formula, space group, theory, unit cell volume (Z = 2) [Å³]
orthorhombic ScPd3Au2, Cmmm, r2SCAN, 195.5